AlB2-type B2Lu [#191] by DFT-PBEsol -> αV/3 (300 K) 5.995 ppm/°C, macroscopic Grüneisen parameter at 300 K 1.256, heat capacity at 300 K under constant pressure 53.28 J/(mol K), entropy S at T = 298.15 K 49.86 J/(mol K)
Nb3VFe4Sb4 [P-43m] by DFT-PBEsol -> αV/3 (300 K) 6.815 ppm/°C, macroscopic Grüneisen parameter at 300 K 1.643, heat capacity at 300 K under constant pressure 276.0 J/(mol K), entropy S at T = 298.15 K 331.4 J/(mol K), linear birefringence (e-ray index minus o-ray index) 0.000